| Compound | Symmetry | Case | Theory | Remark | Result |
|---|---|---|---|---|---|
| BaAgSb | P63/mmc | Ag on Ba's site | r2SCAN+rVV10 with HSE06 band edges | - | transition level above valence band (0/-1) 0.01 eV; transition level below conduction band (0/-1) 0.50 eV |
| BaGeF₆ (barium hexafluorogermanate) | R3̄m | chromium dopant on a germanium site | DD-RSH-CAM | - | transition level above valence band (-1/-3) 11.30 eV; transition level below conduction band (-1/-3) 1.59 eV; transition level above valence band (-3/-4) 11.85 eV; transition level below conduction band (-3/-4) 1.04 eV |
| ordered Hf₀.₅Ti₀.₅O₂ | P2/c | nitrogen dopant on an oxygen site, at (x, y, z) = (0.25, 0.44, 0.99), Wyckoff 4g | hybrid DFT (HSE06) | further charges may be stable | transition level above valence band (+3/+1) 1.95 eV; transition level below conduction band (+3/+1) 2.87 eV; transition level above valence band (+1/-1) 2.00 eV; transition level below conduction band (+1/-1) 2.83 eV |
| ordered Ga₀.₅Al₀.₅P | P4̄m2 | oxygen dopant on a phosphorus site | hybrid DFT (HSE06) | - | transition level above valence band (+1/-1) 1.54 eV; transition level below conduction band (+1/-1) 0.74 eV |
| alpha-zinc metaphosphate | C2/c | oxygen vacancy, Wyckoff site 8f, x = 0.15, y = 0.49, z = 0.46 | DD-RSH-CAM | further charges may be stable | transition level above valence band (+2/0) 5.27 eV; transition level below conduction band (+2/0) 4.50 eV; transition level above valence band (0/-1) 7.48 eV; transition level below conduction band (0/-1) 2.29 eV; transition level above valence band (-1/-2) 7.75 eV; transition level below conduction band (-1/-2) 2.03 eV |
| Al₃Ba₃As₅ | R3̄c | aluminum vacancy, on the 18e position, fractional coordinates 0.27, 0, 0.25 | r2SCAN+rVV10 with HSE06 band edges | further charges may be stable | transition level above valence band (+2/+1) 0.06 eV; transition level below conduction band (+2/+1) 1.89 eV; transition level above valence band (+1/-1) 0.12 eV; transition level below conduction band (+1/-1) 1.83 eV; transition level above valence band (-1/-3) 1.15 eV; transition level below conduction band (-1/-3) 0.80 eV |
| Ca5(BO3)3F | Cm | interstitial F | hybrid DFT (HSE06) | further charges may be stable | transition level above valence band (0/-1) 1.03 eV; transition level below conduction band (0/-1) 5.01 eV |
| ordered MgTe₀.₅Se₀.₅ | P3m1 | aluminum dopant on a magnesium site, 1b position, fractional coordinates 1/3, 2/3, 0.46 | hybrid DFT (HSE06) | - | transition level above valence band (+1/0) 2.60 eV; transition level below conduction band (+1/0) 0.06 eV |
| CdS (cadmium(II) sulfide) | P6₃mc | cadmium vacancy, 2b position, fractional coordinates 1/3, 2/3, 0.25 | r2SCAN+rVV10 with HSE06 band edges | further charges may be stable | transition level above valence band (+2/0) 0.62 eV; transition level below conduction band (+2/0) 1.56 eV; transition level above valence band (-1/-2) 1.23 eV; transition level below conduction band (-1/-2) 0.95 eV |
| AgInW2O8 | P2/c | W on In's site | hybrid DFT (HSE06) | - | transition level above valence band (+3/+2) 1.43 eV; transition level below conduction band (+3/+2) 2.09 eV; transition level above valence band (+2/+1) 2.08 eV; transition level below conduction band (+2/+1) 1.44 eV; transition level above valence band (+1/0) 2.68 eV; transition level below conduction band (+1/0) 0.84 eV |
| cubic indium sesquioxide | - | pair made of the oxygen self-interstitial and a molybdenum dopant on an indium site | DFT (r2SCAN) | - | transition level above valence band (+3/+1) 0.33 eV; transition level above valence band (+1/0) 1.82 eV |
| tetragonal lanthanum oxyfluoride | P4/nmm | lanthanum self-interstitial | DD-RSH-CAM | - | transition level above valence band (+3/+2) 4.64 eV; transition level below conduction band (+3/+2) 3.42 eV |